Compound  Symmetry  Functional  Result
BeGeF4  Pnma  rev-vdW-DF2  unit cell volume (24 atoms) 324.3 Å³
PdCoOSe  R3m  SevenNet-l3i5 (machine-learned potential)  unit cell volume (hexagonal axes, Z = 3) 185.2 Å³; volume per atom 15.44 Å³
ZnSe  -  SCAN  unit cell volume 179.6 Å³; number of atoms in the cell 8
La$_{2}$Ru$_{2}$Al  Cmce  DFT (r2SCAN)  unit cell volume (Z = 4) 443.0 Å³
ordered Hg$_{0.8}$Cd$_{0.2}$Se  I$\bar{4}$m2  hybrid DFT (HSE06)  unit cell volume (20 atoms) 587.6 Å³
ScSbGe2Te2  P4mm  PET-OMat-S (machine-learned potential)  unit cell volume 146.1 Å³; number of formula units Z 1
ZrSi$_{2}$  Cmmm  mBEEF  unit cell volume 200.3 Å³; number of atoms in the cell 12; volume per atom 16.69 Å³
Ga$_{8}$N$_{2}$As$_{3}$PSb$_{2}$  C2  DFT (PBEsol)  unit cell volume 638.9 Å³; number of atoms in the cell 32